DFT results

WSnS3Se (No. 156) was studied in vdW-DF, where its unit cell volume equals 141.8 Å³, its number of formula units Z equals 1 and its volume per atom equals 23.63 Å³.

Within SevenNet-l3i5 (machine-learned potential), MgHg6Se5Te2 (R3m) is found to have a unit cell volume (hexagonal axes, Z = 3) of 1353 Å³.

NaCuO2 (Cmcm) was studied in r²SCAN, where its unit cell volume (Z = 4) equals 206.2 Å³.

Within SevenNet-l3i5 (machine-learned potential), HgK4P2 (No. 166) is found to have a cell volume V (hexagonal axes, Z = 3) of 767.6 Å³ and a volume per atom of 36.55 Å³.